[LDA] chalcopyrite cadmium silicon diarsenide: unit cell volume (Z = 4) = 368.0 Å³, volume per atom = 23.00 Å³
[r²SCAN] Cd2SSe (P3m1, trigonal): cell volume = 108.4 Å³, number of formula units Z = 1
[PET-OMat-S+D3(BJ) (machine-learned potential)] W3MoSe4Te4 (Pm, monoclinic): volume of the conventional unit cell = 269.3 Å³, number of formula units Z = 1, volume per atom = 22.44 Å³
[HSE] NaCu3O2 (Ibam, orthorhombic): cell volume V = 313.7 Å³, number of atoms in the cell = 24
[GGA-PBEsol] Lu4AlSiNO8 (P21/c, monoclinic): unit-cell volume (60 atoms) = 763.6 Å³, volume per atom = 12.73 Å³
[r²SCAN] Ba2GeS4 (P21/m, monoclinic): cell volume V = 392.9 Å³, number of formula units Z = 2, volume per atom = 28.07 Å³
[GGA-PBEsol] In3GaAsSb3 (Pmm2, orthorhombic): unit-cell volume = 251.4 Å³, number of formula units Z = 1, volume per atom = 31.43 Å³
[MS-PBEl] BaCa (Pm-3m, cubic): unit cell volume = 113.1 Å³, number of atoms in the cell = 2
[GGA-PBEsol] Ti2MoAl (Fm-3m, cubic): unit cell volume = 248.2 Å³, number of atoms in the cell = 16, volume per atom = 15.51 Å³
[GGA-PBE] Cu2PdGa (F-43m, cubic): unit cell volume = 216.5 Å³, number of formula units Z = 4
[GGA-PBE] OsBC (P-6m2, hexagonal): cell volume V = 28.34 Å³, number of formula units Z = 1
[PET-OMat-S (machine-learned potential)] CoPd2Ni (P2/m, monoclinic): volume of the conventional unit cell (Z = 1) = 53.24 Å³, volume per atom = 13.31 Å³